crystal	space group	method	electron MFP at 300 K (r²SCAN, incl. SOC correction if any) [nm]	resistivity due to electron-phonon scattering at 300 K [μΩ cm]
trigonal ZnAl<sub>2</sub>	P-3m1	phonons alone in r2SCAN, at 300 K	17.4	3.73